Calculated properties

| Formula | Symmetry | System | Functional | Remark | Result | observed |
|---|---|---|---|---|---|---|
| NaSbF6 | Fm-3m | -1.5% uniaxial strain along [111] | TPSS | doubtful | hole mass (harmonic mean over directions) 5.554 m_e | - |
| GeSiC$_2$ | P$\bar{6}$m2, #187 | -2% strain applied along the [1$\bar{1}$00] axis | LDA | doubtful | hole mass (harmonic mean over directions) 0.484 m_e | - |
| ZnMgTe$_2$ | P3m1, #156 | - | GGA-PBEsol | - | hole mass (harmonic mean over directions) 0.288 m_e; shear modulus (Hill average) 15.46 GPa; Young's modulus (Hill average) 41.31 GPa; elastic constant C11 63.63 GPa; elastic constant C12 31.91 GPa | - |
| SnHfSr$_2$O$_6$ | P4/mmm, #123 | at 6 GPa | GGA-PBE | doubtful | hole mass (harmonic mean over directions) 1.243 m_e | - |
| CaZnBiF | P4/nmm | - | r²SCAN | - | hole mass (harmonic mean over directions) 0.320 m_e | - |
| beta-quartz SiO$_2$ | - | - | GGA-PBEsol | doubtful | hole mass (harmonic mean over directions) 2.970 m_e | - |
| BN | F$\bar{4}$3m, #216 | +2.4% strain applied along the [110] axis | TPSS | - | hole mass (harmonic mean over directions) 0.552 m_e; energy relative to the unstrained cell 8.740 meV/atom; uniaxial stress, positive in tension 19.64 GPa | - |
| SiGe$_5$N$_8$ | Pm, #6 | -3% (010) biaxial strain | GGA-PBEsol | doubtful | hole mass (harmonic mean over directions) 1.311 m_e; energy relative to the unstrained cell 29.93 meV/atom | - |
| ZnKP | P$\bar{6}$m2, #187 | - | AM05 | - | hole mass (harmonic mean over directions) 0.241 m_e | - |
| KAs$_4$O$_6$I | P6/mmm, #191 | - | MS2 | - | hole mass (harmonic mean over directions) 0.921 m_e | - |
| Zn$_6$CdO$_7$ | C2/m, #12 | - | GGA-PBE | doubtful | hole mass (harmonic mean over directions) 0.794 m_e | - |
| AlGaP$_2$ | P$\bar{4}$m2, #115 | - | r²SCAN | - | hole mass (harmonic mean over directions) 0.297 m_e | - |
| Si3GeO8 | R-3 | +3% biaxial strain in the (0001) plane | GGA-PBEsol | - | hole mass (harmonic mean over directions) 1.326 m_e; energy relative to the unstrained cell 18.77 meV/atom; mean in-plane stress, positive in tension 11.86 GPa | - |
| ZnO | - | - | RPBE | - | hole mass (harmonic mean over directions) 0.534 m_e | hole mass = 0.59 m_e (wurtzite) |
| InScN2 | P3m1 | - | r²SCAN | doubtful | hole mass (harmonic mean over directions) 0.574 m_e | - |
| rock-salt SrS | - | - | PBE+SOC | - | hole mass (harmonic mean over directions) 0.541 m_e | - |